First-principles data

HfNi2Cu in I4/mmm, no. 139, substitutional zirconium on the hafnium site (ZrHf), substitution level 1/8 by r2SCAN meta-GGA => substitution energy 0.18 eV
YIrAl4Si2 in P4/mmm, Ag substituting for Ir, 1 in 4 by r2SCAN meta-GGA => substitution energy 3.64 eV